Computed values

WReNb₂Se₈ (space group Cm) by r²SCAN+D3(BJ) → unit-cell volume (Z = 2) 500.8 Å³
galenobismutite (Bi₂PbS₄) by BLYP (remark: it relaxed far from the starting structure) → unit-cell volume (Z = 4) 827.7 Å³
Rh₆MoNb (space group P6̄m2) by r²SCAN → unit-cell volume (8 atoms) 113.8 Å³
B2 AgSc (space group Pm3̄m) by r²SCAN → unit-cell volume 39.91 Å³, number of atoms in the cell 2, volume per atom 19.96 Å³
C₆H₁₄O₆ (space group P2₁) by r²SCAN+rVV10 → unit-cell volume (52 atoms) 380.6 Å³
AlAuKP (space group P3m1) by r²SCAN → unit-cell volume (Z = 1) 104.8 Å³
V2GaC (space group P63/mmc) by revTPSS → unit-cell volume 93.20 Å³, number of atoms in the cell 8, volume per atom 11.65 Å³
Al₂In₃N₃Sb₂ (space group R3m) by HSE → unit-cell volume (hexagonal axes, 30 atoms) 585.1 Å³, volume per atom 19.50 Å³